Calculated properties

Formula & Space group & System & Theory & Remark & Result \\
\hline
tetragonal TaNbGe$_2$As$_2$ & P4mm, #99 & - & r²SCAN & - & formation energy -0.45 eV/atom \\
monoclinic Cd$_2$Zn$_2$SeTe$_3$ & Cm, #8 & - & r2SCAN+D4 & doubtful & mean electronic relative permittivity 7.538; long-wavelength refractive index (mean over directions) 2.745 \\
I4/mmm Gd2BiO2(001) on I4/mmm Sr2ZnN2(001) & - & - & r2SCAN+rVV10 & - & shortest distance across 2.36 Å; interface dipole 3.00 eV \\
AgPdZr2F11 & C2/m & - & r²SCAN & - & mean Bader basin volume (Ag) 19.8 Å³; mean Bader basin volume (Pd) 15.2 Å³; mean Bader basin volume (Zr) 9.6 Å³; mean Bader basin volume (F) 15.4 Å³ \\
I-42d SiO2(100) on Pnma P2O5(100) & - & - & r2SCAN+rVV10 with HSE06 band edges & - & valence offset (film less substrate) -1.63 eV; conduction offset (film less substrate) -1.41 eV \\
cubic HoPdBi & F-43m, #216 & hydrogen interstitial, at the defect's most favorable μ limit & r2SCAN with HSE06 band edges & - & formation energy with Fermi level in mid gap 1.45 eV \\
LaZr4N6 & Cmcm & - & r²SCAN & - & reflectance (450 nm) 30 %; reflectance (550 nm) 22 %; reflectance (633 nm) 17 %; reflectance (650 nm) 16 % \\
orthorhombic LaNi$_2$In$_5$ & Immm, #71 & - & r²SCAN & - & absorption of a small sphere in water (400 to 700 nm) 13 μm²/μm³; absorption of a small sphere in water (700 to 1350 nm) 4.9 μm²/μm³ \\
YNi3Zn9 & C2/m & - & r²SCAN & - & permittivity at 633 nm (ε1) -4.9; permittivity at 633 nm (ε2) 18 \\
trigonal Cs$_3$AgCo$_2$Br$_8$ & P-3m1, #164 & - & r2SCAN+U+rVV10 & - & field gradient Vzz (Ag) -1.13 ×10²¹ V/m²; field gradient's asymmetry (Ag) 0.11; field gradient Vzz (Co) 0.63 ×10²¹ V/m²; field gradient's asymmetry (Co) 0.05; quadrupole coupling size (Co) 6.38 MHz; highest NQR line (Co) 1.37 MHz \\
monoclinic Li$_2$HfO$_3$ & C2/c, #15 & vacancy on the oxygen sublattice, frac. coords [0.23, 0.42, 0.51], Wyckoff symbol 8f & HSE06 & further charges may be stable & transition level above valence band (+2/+1) 3.78 eV; transition level below conduction band (+2/+1) 2.24 eV; transition level above valence band (+1/0) 4.54 eV; transition level below conduction band (+1/0) 1.48 eV; transition level above valence band (0/-2) 5.96 eV; transition level below conduction band (0/-2) 0.05 eV \\
tetragonal Sr$_2$PdAg & P4/mmm, #123 & - & HISS & - & bulk modulus 32 GPa \\
trigonal AgAl$_5$ & P-3m1, #164 & - & r²SCAN & - & volume 16.2 Å³/atom \\
rhombohedral TiNb$_2$Ru$_4$Al & R-3m, #166 & neutral carbon interstitial, 32-atom supercell, referenced to the pure elements & PET-MAD-S 1.6 (machine-learned potential) & - & formation energy 0.68 eV \\
trigonal Sc$_4$V$_2$O$_9$ & P-3c1, #165 & - & r2SCAN+U & - & volume 11.2 Å³/atom \\
tetragonal Ga$_2$BP$_3$ & I-4m2, #119 & - & TASK & - & hole mass (harmonic mean over directions) 0.239 m_e \\
monoclinic ZrBr$_2$Cl$_2$ & P2/c, #13 & - & r2SCAN+rVV10 & - & computed band gap 3.31 eV \\
monoclinic W$_4$S$_6$TeSe & Pm, #6 & - & rev-vdW-DF2 & - & computed band gap 0.76 eV \\
monoclinic Ag$_{24}$VSb$_7$S$_{32}$ (11-1) & Cm, #8 & - & r²SCAN & - & surface energy 0.29 J/m2 \\
monoclinic GeTa$_2$O$_6$ & Cc, #9 & vacancy on the tantalum sublattice, Wyck. 4a, frac. coords. 0.16 0.25 0.37, most defect-favoring growth limit & r2SCAN with HSE06 band edges & - & formation energy with Fermi level at valence band top (charge +1) 3.93 eV; formation energy with Fermi level at valence band top (charge 0) 5.20 eV; formation energy with Fermi level at valence band top (charge -2) 8.17 eV; formation energy with Fermi level at valence band top (charge -3) 9.17 eV; formation energy with Fermi level at valence band top (charge -5) 13.64 eV \\
monoclinic Y$_4$Mg$_3$Ru$_2$ & P2/m, #10 & - & r²SCAN & - & bulk modulus 50 GPa \\
RbBaMnO4 & Pnma & - & r2SCAN+U & - & density 4.74 g/cm³; energy above competing phases -29 meV/atom \\
orthorhombic TlCuSn$_2$S$_4$ & Cmcm, #63 & - & r²SCAN & - & formation energy -0.42 eV/atom \\
La2Ni3InGe4 & P-4m2 & - & r²SCAN & - & electrons per atom (filled shells, La 5d) 2.3; band centre from the Fermi level (filled shells, La 5d) -2.84 eV; electrons per atom (filled shells, La 4f) 0.2; band centre from the Fermi level (filled shells, La 4f) -1.81 eV; electrons per atom (filled shells, Ni 3d) 8.9; band centre from the Fermi level (filled shells, Ni 3d) -1.92 eV \\
triclinic Cs$_3$KPu$_2$Br$_9$ & P-1, #2 & - & r2SCAN+U & - & formation energy -2.03 eV/atom \\
orthorhombic ScIrSi$_2$ & Pnma, #62 & - & r²SCAN & - & plasma frequency 2.51 eV; rms Fermi velocity 5.07 ×10⁵ m/s; resistivity times mean free path 41.4 ×10⁻¹⁶ Ω m²; lowest plasma frequency 1.14 eV; highest plasma frequency 3.48 eV; resistivity times mean free path along best axis 24.0 ×10⁻¹⁶ Ω m² \\
Cd4SeS3 & Pmn21 & interstitial S & r2SCAN+rVV10 with HSE06 band edges & - & transition level above valence band (+2/+1) 0.23 eV; transition level below conduction band (+2/+1) 1.82 eV; transition level above valence band (+1/0) 0.52 eV; transition level below conduction band (+1/0) 1.52 eV \\
monoclinic Na$_3$MoF$_7$ & Cm, #8 & - & r2SCAN+U & - & magnetisation 0.16 T \\
Ag2CdGaSe4 & Pmn21 & - & r2SCAN+rVV10 & - & formation energy -0.40 eV/atom \\
cubic Mg$_2$Rh$_6$C & Fm-3m, #225 & - & PET-MAD-S 1.6 (machine-learned potential) & - & volume 13.5 Å³/atom \\
monoclinic Mg$_2$CdTe$_3$ & Cc, #9 & - & HSE06 & - & computed least direct gap 2.71 eV \\
monoclinic Cd(OH)$_2$ & - & - & r²SCAN & - & switching barrier upper bound 364 meV/atom; polar well depth upper bound 74.2 meV/atom; ideal switching field upper bound 349 MV/cm; non-polar reference's energy above the crystal 74.2 meV/atom \\